DFT results

Q: What does DFT-r2SCAN give for ZnCu3Ge in P-1, No. 2?
A: The Re(ε) at 633 nm is -17 and the imaginary relative permittivity (2nk) at 633 nm is 21.

Q: What does r2SCAN+rVV10 give for SiO2(100) [P4_12_12] on top of GaSb(110)?
A: The shortest interatomic distance across the interface is 1.83 Å.